Task: estimate the PBEsol result for lanthanum dititanate (La2Ti2O7) [C2/m, #12].
Answer: cell volume 357.0 Å³ and number of formula units Z 2

Task: estimate the vdW-DF-C09 result for PZT 50/50 (Pb2ZrTiO6) [Pmm2, #25].
Answer: cell volume 135.1 Å³ and number of atoms in the cell 10

Task: estimate the r²SCAN result for CsAu(IO3)4 [C2, #5].
Answer: cell volume 633.6 Å³ and number of atoms in the cell 36

Q: What does PET-OMAD-S (machine-learned potential) give for magnesium indium sulfide (MgIn2S4) [Fd-3m, #227]?
A: The cell volume is 1246 Å³ and the number of formula units Z is 8.

Q: What does OFR2 give for Ba2SrMgO [P4/mmm, #123]?
A: The cell volume (Z = 1) is 161.6 Å³.

Q: What does PET-OMat-S (machine-learned potential) give for CoNiSi4 [P4/mmm]?
A: The cell volume (Z = 1) is 77.65 Å³ and the volume per atom is 12.94 Å³.

Task: estimate the r²SCAN+rVV10 result for PtIrSe4 [P2/m].
Answer: cell volume (6 atoms) 120.7 Å³

Task: estimate the r²SCAN result for La3Cu4Si4 [Immm, #71].
Answer: cell volume (Z = 6) 1278 Å³ and volume per atom 19.37 Å³

Task: estimate the PET-OMat-S (machine-learned potential) result for Ni3AgInBi [P3m1, #156].
Answer: cell volume 96.06 Å³ and number of atoms in the cell 6

Q: What does LDA give for CrCu4In [F-43m, #216]?
A: The cell volume is 308.4 Å³, the number of formula units Z is 4 and the volume per atom is 12.85 Å³.

Task: estimate the r²SCAN result for Ta10Co10AlGe9 [P-4].
Answer: cell volume (30 atoms) 455.7 Å³ and volume per atom 15.19 Å³

Q: What does LDA give for Zn2SSe [P-4m2]?
A: The cell volume is 79.60 Å³ and the number of formula units Z is 1.